Computed values

Q: What does PBE give for rhombohedral Hf2Zr3O10 [R-3m, no. 166]?
A: The unit-cell volume (hexagonal axes) is 497.4 Å³, the number of atoms in the cell is 45 and the volume per atom is 11.05 Å³.

Q: What does r²SCAN give for monoclinic Ni3IrSb8 [P2/m, no. 10]?
A: The volume of the conventional unit cell (12 atoms) is 259.0 Å³.

Q: What does revPBE give for trigonal In2GaSe3 [P-3m1, no. 164]?
A: The conventional cell volume is 153.9 Å³, the number of atoms in the cell is 6 and the volume per atom is 25.64 Å³.

Task: estimate the LDA result for CaF2-type nickel disilicide.
Answer: unit-cell volume 153.6 Å³ and number of atoms in the cell 12

Q: What does r²SCAN give for SrPaN2 [R-3m]?
A: The unit-cell volume (hexagonal axes) is 200.9 Å³ and the number of atoms in the cell is 12.

Q: What does BEEF-vdW give for hexagonal Ti3PdPt2In3 [P-6, no. 174]?
A: The conventional cell volume is 164.1 Å³ and the number of atoms in the cell is 9.

Q: What does r2SCAN+rVV10 give for tetragonal Li2GeBr4 [I4/mmm, no. 139]?
A: The cell volume (Z = 2) is 402.1 Å³ and the volume per atom is 28.72 Å³.

Task: estimate the r²SCAN result for tetragonal Li2CaGeSe4 [I-42m, no. 121].
Answer: volume of the unit cell 369.1 Å³, number of atoms in the cell 16 and volume per atom 23.07 Å³

Q: What does PBEsol give for monoclinic LaCN [C2/m, no. 12] (remark: doubtful: the cell isn't fully relaxed)?
A: The volume of the unit cell (12 atoms) is 196.1 Å³ and the volume per atom is 16.34 Å³.

Q: What does r²SCAN give for tetragonal Gd2Hg [I4/mmm, no. 139]?
A: The unit cell volume is 171.5 Å³ and the number of atoms in the cell is 6.

Q: What does r2SCAN+U give for orthorhombic TiNbO3N [Amm2, no. 38]?
A: The conventional cell volume is 134.8 Å³, the number of atoms in the cell is 12 and the volume per atom is 11.23 Å³.

Q: What does WC give for monoclinic TiVO4 [P21, no. 4]?
A: The cell volume V is 132.2 Å³ and the number of formula units Z is 2.